When AlOCl (Pmmn) is measured, the density is 2.6 g/cm³ (powder, X-ray density, X-ray diffraction). Within vdW-DF-cx, AlOCl in Pmmn is found to have a volumetric mass density of 2.86 g/cm³ and a signed distance to the hull of all other phases (positive above) of 6 meV per atom.